Simulation summary

Task: estimate the DFT (r2SCAN) result for Ta5WMo4 in P4/mmm.
Answer: DOS near EF (about ±0.2 eV) 0.693 states/eV per atom

Q: What does r2SCAN+rVV10 give for intermetallic Zr6PtSn in Pm-3, cubic?
A: The DOS near EF (about ±0.2 eV) is 0.946 states/eV per atom.

Q: What does HSE12s give for hafnium oxide (Hf2O) in P-3m1, trigonal?
A: The DOS near EF (about ±0.2 eV) is 0.193 states/eV per atom and the average Fermi velocity is 7.726 10⁵ m/s.

Task: estimate the DFT (r2SCAN) result for intermetallic TaTiW3 in I4mm, tetragonal.
Answer: DOS near EF (about ±0.2 eV) 0.881 states/eV per atom, free-carrier plasma energy averaged over all directions 6.421 eV, unscreened plasma energy in the basal plane 6.944 eV, ρ0λ averaged over transport directions 6.981 10⁻¹⁶ Ω m², (ρλ)_ab 5.962 10⁻¹⁶ Ω m² and ρ × λ parallel to the c axis 10.61 10⁻¹⁶ Ω m²

Q: What does DFT (r2SCAN) give for a (110) slab of intermetallic Mg4AgIn5 in P4/mmm, tetragonal (9.1 Å thick film) (remark: doubtful)?
A: The DOS near EF (about ±0.2 eV) is 0.477 states/eV per atom.

Task: estimate the DFT (LDA) result for Ni3PdAg in C2/c.
Answer: DOS near EF (about ±0.2 eV) 1.638 states/eV per atom, DOS spin polarization near EF -76.23 % and maximum local spin moment 0.657 μB

Task: estimate the DFT (r2SCAN) result for RbNiF6 in R-3m (on the lattice of RbPdF6).
Answer: DOS near EF (about ±0.2 eV) 0.767 states/eV per atom, DOS spin polarization near EF -99.51 % and maximum local spin moment 0.260 μB

Task: estimate the PBEsol+SOC result for intermetallic Pd2CuAu in P4/mmm, tetragonal.
Answer: DOS near EF (about ±0.2 eV) 0.724 states/eV per atom

Q: What does DFT-PBEsol give for rhombohedral CuLaO3 ((0001) in-plane biaxial strain of +1%)?
A: The DOS near EF (about ±0.2 eV) is 0.271 states/eV per atom, the E(ε) − E(0) is 1.607 meV per atom and the mean biaxial stress (tension positive) is 2.619 GPa.

Task: estimate the BEEF-vdW result for a (11-20) slab of intermetallic CoPdNi3 in R3m, rhombohedral (7.6 Å thick film).
Answer: DOS near EF (about ±0.2 eV) 1.375 states/eV per atom, DOS spin polarization near EF -77.50 % and maximum local spin moment 1.917 μB

Task: estimate the r2SCAN+rVV10 result for Ge2Ga2Te5 in P-3m1, trigonal ((0001) in-plane biaxial strain of +1%, no out-of-plane cell relaxation).
Answer: DOS near EF (about ±0.2 eV) 0.324 states/eV per atom and mean biaxial stress (tension positive) 1.105 GPa

Task: estimate the DFT (LDA) result for scandium manganese silicide (ScMnSi) in P4/nmm, tetragonal.
Answer: DOS near EF (about ±0.2 eV) 1.009 states/eV per atom, DOS spin polarization near EF -13.13 %, elastic stiffness coefficient c11 111.0 GPa, elastic stiffness coefficient c12 116.9 GPa, elastic stiffness coefficient c13 98.43 GPa and elastic stiffness coefficient c33 224.8 GPa

Q: What does DFT (LDA) give for titanium zirconium tantalum selenide (TiZrTaSe6) in P3m1, trigonal?
A: The DOS near EF (about ±0.2 eV) is 0.413 states/eV per atom.

Q: What does DFT-PBEsol give for intermetallic Ag8Cu in C2/m, monoclinic ((100) in-plane biaxial strain of +1.5%)?
A: The DOS near EF (about ±0.2 eV) is 0.250 states/eV per atom, the E(ε) − E(0) is 4.033 meV per atom and the mean biaxial stress (tension positive) is 2.765 GPa.

Task: estimate the rev-vdW-DF2 result for Mo2C (dimolybdenum carbide) in I4/mcm, tetragonal.
Answer: DOS near EF (about ±0.2 eV) 0.664 states/eV per atom

Q: What does rSCAN give for V2NbSiC4 in P3m1, trigonal?
A: The DOS near EF (about ±0.2 eV) is 0.585 states/eV per atom.

Task: estimate the hybrid DFT (HSE06) result for intermetallic YScRhPt in P4mm, tetragonal (remark: doubtful).
Answer: DOS near EF (about ±0.2 eV) 0.475 states/eV per atom and average Fermi velocity 6.196 10⁵ m/s

Task: estimate the hybrid DFT (HSE06) result for VTa2CN2 in Cm, monoclinic (in the unit cell of Ta2NbCN2).
Answer: DOS near EF (about ±0.2 eV) 0.511 states/eV per atom

Task: estimate the DFT (r2SCAN) result for VTiWSi6 in P2.
Answer: DOS near EF (about ±0.2 eV) 0.374 states/eV per atom

Task: estimate the DFT (r2SCAN) result for intermetallic LaPt4NiGa2 in R-3m, rhombohedral.
Answer: DOS near EF (about ±0.2 eV) 0.681 states/eV per atom

Task: estimate the v2-sregTM result for RuCoPbO6 in P312 (at 8 GPa).
Answer: DOS near EF (about ±0.2 eV) 0.443 states/eV per atom, DOS spin polarization near EF 27.34 % and maximum local spin moment 1.628 μB

Task: estimate the DFT (LDA) result for Cd3SeC3 in P-6m2, hexagonal (in the unit cell of Ca3SeC3).
Answer: DOS near EF (about ±0.2 eV) 0.417 states/eV per atom

Q: What does DFT-PBEsol give for TiCr2 in Fd-3m (+1.5% biaxial strain in the (001) plane)?
A: The DOS near EF (about ±0.2 eV) is 0.549 states/eV per atom, the E(ε) − E(0) is 5.229 meV per atom and the mean biaxial stress (tension positive) is 4.232 GPa.

Q: What does GAM give for intermetallic LaPdInGa2 in Imm2, orthorhombic ((100) in-plane biaxial strain of +4.5%)?
A: The DOS near EF (about ±0.2 eV) is 0.624 states/eV per atom.

Q: What does DFT-PBEsol give for intermetallic TiPt2Al5 in I4/mmm, tetragonal (+2.4% uniaxial deformation along [100])?
A: The DOS near EF (about ±0.2 eV) is 0.310 states/eV per atom, the E(ε) − E(0) is 4.627 meV per atom and the uniaxial stress (+ tensile, − compressive) is 4.059 GPa.

Q: What does hybrid DFT (HSE06) give for intermetallic Mg2Pd2Al in Immm, orthorhombic?
A: The DOS near EF (about ±0.2 eV) is 0.333 states/eV per atom.

Q: What does DFT (r2SCAN) give for intermetallic Hf2CrMn3 in R-3m, rhombohedral (-0.75% uniaxial deformation along [1-100]) (remark: doubtful)?
A: The DOS near EF (about ±0.2 eV) is 0.610 states/eV per atom, the DOS spin polarization near EF is 3.15 %, the maximum local spin moment is 2.721 μB, the E(ε) − E(0) is 0.586 meV per atom and the uniaxial stress (+ tensile, − compressive) is -1.660 GPa.

Task: estimate the DFT-PBEsol result for VGeO4 in I-4, tetragonal (-3% uniaxial deformation along [001]).
Answer: DOS near EF (about ±0.2 eV) 0.470 states/eV per atom, DOS spin polarization near EF 99.97 %, maximum local spin moment 0.738 μB, E(ε) − E(0) 1.925 meV per atom and uniaxial stress (+ tensile, − compressive) -0.961 GPa

Q: What does DFT (r2SCAN) give for intermetallic Ti6CoPt in I4/mmm, tetragonal ((001) in-plane biaxial strain of +1%) (remark: doubtful: the average over energy may be far from the value at the Fermi level itself, and can even change the other way)?
A: The DOS near EF (about ±0.2 eV) is 1.187 states/eV per atom.

Q: What does DFT (r2SCAN) give for intermetallic AgInSn in R3m, rhombohedral?
A: The DOS near EF (about ±0.2 eV) is 0.412 states/eV per atom and the average Fermi velocity is 10.80 10⁵ m/s.

Task: estimate the DFT (r2SCAN) result for intermetallic Ta5Zr in Cmmm, orthorhombic.
Answer: DOS near EF (about ±0.2 eV) 1.418 states/eV per atom

Task: estimate the r2SCAN+rVV10 result for Pt2TiSe3Te3 in P3m1, trigonal (in the unit cell of HfPt2Se3Te3).
Answer: DOS near EF (about ±0.2 eV) 0.261 states/eV per atom